Calculated properties

| Crystal | Symmetry | Theory | Result |
|---|---|---|---|
| CaMn4Si4Y3 | P4mm, tetragonal | r2SCAN | unit cell volume (12 atoms) 235.2 Å³ |
| CuLi4Ni3O8 | C2/m, monoclinic | r2SCAN+U | unit cell volume 273.0 Å³; number of formula units Z 2; volume per atom 8.530 Å³ |
| Be2Co2Cu2GaMn | P4/mmm, tetragonal | r2SCAN | cell volume V (Z = 1) 85.60 Å³ |
| CGeSnTi | P3m1, trigonal | PET-OMat-S (machine-learned potential) | volume of the conventional unit cell 76.13 Å³; number of formula units Z 1; volume per atom 19.03 Å³ |
| ilmenite-type O3SiZn | R-3, rhombohedral | PBE+D3(BJ) | unit cell volume (hexagonal axes) 275.5 Å³; number of atoms in the cell 30 |
| N7Si6 | P6/m, hexagonal | r2SCAN | conventional cell volume (26 atoms) 371.0 Å³ |
| Ag2CuTaTe4 | P-42m | r2SCAN | cell volume V 247.2 Å³; number of formula units Z 1 |
| Ba2NO3Re | Immm, orthorhombic | r2SCAN | unit cell volume 213.5 Å³; number of formula units Z 2 |